First-principles data

Crystal, Symmetry, Method, Remark, Result
triclinic Y₃Fe₂Al₄, "P1̄, No. 2", r²SCAN, -, unit cell volume 345.2 Å³; number of atoms in the cell 18; volume per atom 19.18 Å³
orthorhombic CsPbF₂I, "Pmmm, No. 47", GGA-PBE, -, unit cell volume (Z = 2) 323.5 Å³; volume per atom 32.35 Å³
AgZn2InS4, I-42m, r²SCAN+rVV10, -, unit cell volume 345.8 Å³; number of formula units Z 2
ZnSiO3, Ibam, HSE06, -, cell volume V (Z = 8) 560.4 Å³; volume per atom 14.01 Å³
rhombohedral Ni₃SeO₆, "R3, No. 146", GGA-PBEsol, -, cell volume (hexagonal axes) 287.7 Å³; number of formula units Z 3
Al2PAs, P3m1, r²SCAN+SOC, -, unit cell volume 260.3 Å³; number of formula units Z 3
monoclinic magnesium sesquicarbide (Mg₂C₃), "C2/m, No. 12", HISS, -, unit cell volume (10 atoms) 107.4 Å³
triclinic Co₂Pt₃NiCu₂, "P1̄, No. 2", MACE-MPA-0 (machine-learned potential), -, unit cell volume (Z = 1) 106.1 Å³
orthorhombic BaYbLuNiO₅, "Imm2, No. 44", GGA-PBEsol, "doubtful: the pseudopotential, basis or grid may have caused an error", conventional cell volume 229.9 Å³; number of atoms in the cell 18; volume per atom 12.77 Å³
Na2Be2AsP, Imma, MACE-MPA-0 (machine-learned potential), -, cell volume V 400.2 Å³; number of atoms in the cell 24
tetragonal BaPb₂F₆, "I4/mmm, No. 139", r²SCAN+U, -, cell volume V 325.8 Å³; number of formula units Z 2
orthorhombic InGa₄As₅, "Imm2, No. 44", LDA, -, cell volume 464.3 Å³; number of atoms in the cell 20
trigonal KSrCrBr₆, "P3̄1c, No. 163", r²SCAN+U+rVV10, -, unit cell volume (18 atoms) 602.8 Å³
cubic FeCo₄Pt, "F4̄3m, No. 216", r²SCAN, -, unit cell volume 287.7 Å³; number of formula units Z 4
rhombohedral Sr₇Zr₄Nb₄O₂₄, "R3, No. 146", GGA-PBEsol, -, "cell volume V (hexagonal axes, 117 atoms) 1582 Å³"
Al2B2P3As, P3m1, r²SCAN, -, conventional cell volume (Z = 1) 131.8 Å³; volume per atom 16.47 Å³
zinc-blende SiGe, F-43m, GFN1-xTB (tight binding), -, unit cell volume 185.2 Å³; number of formula units Z 4
monoclinic FeCoB, "Cm, No. 8", MACE-MPA-0 (machine-learned potential), -, cell volume (Z = 8) 211.9 Å³
tetragonal NaAlGe, "P4/nmm, No. 129", HSE06, -, unit cell volume (Z = 2) 127.8 Å³; volume per atom 21.30 Å³
orthorhombic CdZnTe₂, "Pmm2, No. 25", PET-OMat-S (machine-learned potential), -, unit cell volume 393.9 Å³; number of formula units Z 3
D022 titanium trialuminide, -, GGA-PBE, -, unit cell volume 127.2 Å³; number of formula units Z 2
MgNi2Te3, P6322, PBEsol+SOC, -, cell volume (12 atoms) 241.8 Å³
LaPdSn2Si, I4mm, HSE06, -, volume of the unit cell 228.0 Å³; number of formula units Z 2; volume per atom 22.80 Å³
trigonal barium zincate (BaZnO₂), "P3₁21, No. 152", r²SCAN+D3(BJ), -, volume of the conventional unit cell (Z = 3) 199.3 Å³; volume per atom 16.60 Å³
SrPdNiGa5, Imm2, PET-OMat-S (machine-learned potential), -, unit cell volume 297.5 Å³; number of atoms in the cell 16
rhombohedral erbium oxyfluoride (ErOF), "R3̄m, No. 166", PET-OMat-S (machine-learned potential), -, "conventional cell volume (hexagonal axes, Z = 6) 233.3 Å³"
TiAuAl, P63/mmc, GGA-PBEsol, -, unit cell volume (6 atoms) 95.67 Å³
tetragonal SrBaNb₂O₆, "P4/mmm, No. 123", GGA-PBEsol, -, cell volume 132.3 Å³; number of formula units Z 1; volume per atom 13.23 Å³
rhombohedral beryllium carbonate (BeCO₃), "R3̄c, No. 167", r²SCAN, -, unit cell volume (hexagonal axes) 214.2 Å³; number of formula units Z 6
triclinic CaGa₂S₃Se, "P1, No. 1", r²SCANh, -, volume of the conventional unit cell (Z = 1) 169.8 Å³
monoclinic PbGe₅O₁₂, "P2, No. 3", r²SCAN, -, conventional cell volume 177.8 Å³; number of atoms in the cell 18
tetragonal In₄SnGeS₂, "I4̄, No. 82", HSE06, -, unit-cell volume 471.2 Å³; number of formula units Z 2